When monoclinic CoZn2Cl6 (C2/c, monoclinic) is calculated with r2SCAN+U+rVV10, the avg. Bader vol. (Zn) is 12.3 Å³, the avg. Bader vol. (Co) is 12.7 Å³ and the avg. Bader vol. (Cl) is 30.6 Å³.
When orthorhombic CoCeCsSe3 (Cmcm, orthorhombic) is calculated with r2SCAN+rVV10, the avg. Bader vol. (Cs) is 37.9 Å³, the avg. Bader vol. (Ce) is 20.0 Å³, the avg. Bader vol. (Co) is 14.7 Å³ and the avg. Bader vol. (Se) is 36.7 Å³.
We ran r2SCAN on orthorhombic Co4Zr3Hf3 (Amm2, orthorhombic) and found that its avg. Bader vol. (Hf) is 17.7 Å³, its avg. Bader vol. (Zr) is 15.0 Å³ and its avg. Bader vol. (Co) is 18.9 Å³.
We ran r2SCAN+rVV10 on monoclinic Bi2Ba6PTe (P2_1/c, monoclinic) and found that its avg. Bader vol. (Ba) is 35.4 Å³, its avg. Bader vol. (Bi) is 70.2 Å³, its avg. Bader vol. (P) is 43.6 Å³ and its avg. Bader vol. (Te) is 55.9 Å³.
When triclinic C20H18F8I2N4O2 (P-1, triclinic) is calculated with r2SCAN+rVV10, the avg. Bader vol. (C) is 8.4 Å³, the avg. Bader vol. (H) is 6.1 Å³, the avg. Bader vol. (O) is 17.4 Å³, the avg. Bader vol. (N) is 14.3 Å³, the avg. Bader vol. (I) is 44.4 Å³ and the avg. Bader vol. (F) is 14.3 Å³.
We ran r2SCAN+rVV10 on triclinic Bi10Ca2O17 (P1, triclinic) and found that its avg. Bader vol. (Ca) is 12.0 Å³, its avg. Bader vol. (Bi) is 21.3 Å³ and its avg. Bader vol. (O) is 14.5 Å³.
When orthorhombic InMg2Ca (Pmmn, orthorhombic) is calculated with r2SCAN, the avg. Bader vol. (Ca) is 16.7 Å³, the avg. Bader vol. (Mg) is 15.2 Å³ and the avg. Bader vol. (In) is 58.6 Å³.
When monoclinic Pt2MnTe6 (C2/m, monoclinic) is calculated with r2SCAN+rVV10, the avg. Bader vol. (Mn) is 12.5 Å³, the avg. Bader vol. (Pt) is 20.3 Å³ and the avg. Bader vol. (Te) is 31.9 Å³.
When wolframite-type TaScO4 (P2/c, monoclinic) is calculated with r2SCAN, the avg. Bader vol. (Sc) is 8.4 Å³, the avg. Bader vol. (Ta) is 9.1 Å³ and the avg. Bader vol. (O) is 13.1 Å³.
When orthorhombic Ir3RhFeB3 (Pmmm, orthorhombic) is calculated with r2SCAN, the avg. Bader vol. (Fe) is 10.9 Å³, the avg. Bader vol. (Rh) is 14.6 Å³, the avg. Bader vol. (Ir) is 15.5 Å³ and the avg. Bader vol. (B) is 6.2 Å³.
We ran r2SCAN on orthorhombic Rh4MoV3 (Pmma, orthorhombic) and found that its avg. Bader vol. (V) is 9.9 Å³, its avg. Bader vol. (Mo) is 13.8 Å³ and its avg. Bader vol. (Rh) is 16.7 Å³.
We ran r2SCAN on CrNi14Ga (P4/mmm) and found that its avg. Bader vol. (Cr) is 9.8 Å³, its avg. Bader vol. (Ni) is 10.9 Å³ and its avg. Bader vol. (Ga) is 10.9 Å³.